Simulation summary

beryllium telluride (BeTe) in #216
functional: PET-OMAD-S (machine-learned potential)
average linear CTE at 300 K: 7.019 10⁻⁶/K
mode-averaged Grüneisen parameter at T = 300 K: 0.798
C$_{p}$ at 300 K: 41.26 J/(mol K)
standard entropy at 298.15 K: 53.10 J/(mol K)
observed: linear thermal expansion coefficient 7.66 10⁻⁶/K (zinc blende, 300 K)